Computed values

| Crystal | Symmetry | Case | Functional | Remark | 0–0 transition energy for hole capture starting from charge state 0 [eV] | Reorganization energy for hole capture by the q = 0 defect [eV] | Average vibrational quantum for hole capture by a center of charge 0 [meV] | Lower-bound estimate of the Huang–Rhys parameter S for hole trapping in charge state 0 | Classical barrier ΔEb for non-radiative hole capture in the 0 charge state [eV] | Luminescence band maximum for radiative capture of a hole by the defect with charge 0 [eV] |
|---|---|---|---|---|---|---|---|---|---|---|
| alpha-AlF3 | #167 | F vacancy | r2SCAN with HSE06 band edges | - | 7.35 | 2.74 | 60 | 45.4 | 1.94 | 4.61 |
| Sr2YAg5S6 (strontium yttrium silver sulfide) | #12 | substitutional Zr on the Y site | r2SCAN with HSE06 band edges | further charges may be stable | 1.56 | 0.38 | 29 | 13.0 | 0.91 | 1.18 |